revTPSS gives Al₂BaHfO₆ in R3̄, rhombohedral a volume of the unit cell (hexagonal axes) of 431.6 Å³ and a number of formula units Z of 3.
PET-OMat-S (machine-learned potential) gives AlAsGaN in P3m1, trigonal a volume of the unit cell of 68.19 Å³ and a number of atoms in the cell of 4.
GGA-PBE gives barium zincate in P3₁21, trigonal a volume of the unit cell (Z = 3) of 207.1 Å³.
r2SCAN+rVV10 gives La₃NPb in Pm3̄m, cubic a volume of the unit cell of 133.2 Å³ and a number of formula units Z of 1.
GGA-PBEsol predicts that 2H-barium manganite in P6₃/mmc, hexagonal (remark: not the ground state) has a volume of the unit cell (10 atoms) of 134.2 Å³.
r2SCAN meta-GGA predicts that Ru₇Si₈ in R3, rhombohedral has a volume of the unit cell (hexagonal axes) of 602.6 Å³ and a number of atoms in the cell of 45.
DFT-LDA predicts that Ga₄NP₃ in Amm2, orthorhombic has a volume of the unit cell of 277.1 Å³ and a number of formula units Z of 2.
GGA-PBEsol gives FePbSi in Ima2 (remark: not the ground state) a volume of the unit cell (12 atoms) of 195.8 Å³ and a volume per atom of 16.31 Å³.
r2SCAN meta-GGA gives Sc2CuGa3 in I-42d a volume of the unit cell of 445.2 Å³, a number of atoms in the cell of 24 and a volume per atom of 18.55 Å³.
PET-MAD-S 1.6 (machine-learned potential) gives N₅Sb₃ in C2/c, monoclinic a volume of the unit cell (Z = 4) of 559.2 Å³ and a volume per atom of 17.47 Å³.
GFN1-xTB (tight binding) predicts that fluorite-type CoSi2 in Fm-3m has a volume of the unit cell (12 atoms) of 164.2 Å³.
GGA-PBE predicts that CdPb₃Se₃Te in Cm, monoclinic has a volume of the unit cell (16 atoms) of 499.1 Å³ and a volume per atom of 31.20 Å³.
r2SCAN meta-GGA predicts that Ge₃Ta₅ in P6₃/mcm, hexagonal has a volume of the unit cell (Z = 2) of 265.6 Å³.
GGA-PBEsol predicts that VTaGe4 in Pmc21 has a volume of the unit cell of 189.4 Å³ and a number of atoms in the cell of 12.
GGA-PBEsol predicts that Ag₆NiPt₃Y₆ in P6̄, hexagonal has a volume of the unit cell of 331.9 Å³ and a number of atoms in the cell of 16.
r2SCAN+D3(BJ)-ATM gives Al₂NP in R3m, rhombohedral a volume of the unit cell (hexagonal axes) of 178.6 Å³ and a number of formula units Z of 3.
GGA-PBEsol gives Hg₂Pb₃Te₆Zn in Cm, monoclinic a volume of the unit cell of 805.0 Å³ and a number of formula units Z of 2.
SCAN predicts that Ca₂OSe in P4/mmm, tetragonal has a volume of the unit cell of 82.32 Å³ and a number of atoms in the cell of 4.
r2SCAN meta-GGA predicts that Pr3EuAl4O12 in C2 has a volume of the unit cell of 426.4 Å³ and a number of atoms in the cell of 40.
GGA-PBEsol gives CdHg₂Se₆Zn₃ in Pmm2, orthorhombic a volume of the unit cell (12 atoms) of 305.0 Å³ and a volume per atom of 25.41 Å³.
MACE-MPA-0 (machine-learned potential) predicts that Sn3SSeTe in I4mm has a volume of the unit cell of 348.1 Å³, a number of formula units Z of 2 and a volume per atom of 29.01 Å³.
PET-OMAD-S+D3(BJ) (machine-learned potential) predicts that wurtzite aluminum nitride in P6₃mc, hexagonal has a volume of the unit cell (4 atoms) of 41.11 Å³ and a volume per atom of 10.28 Å³.
r2SCAN meta-GGA predicts that Al₁₆Ga₈In₇IrO₄₈ in P1, triclinic has a volume of the unit cell of 899.2 Å³, a number of atoms in the cell of 80 and a volume per atom of 11.24 Å³.
r2SCAN+rVV10 gives I₄LiTl in I4̄, tetragonal a volume of the unit cell of 478.6 Å³, a number of atoms in the cell of 12 and a volume per atom of 39.88 Å³.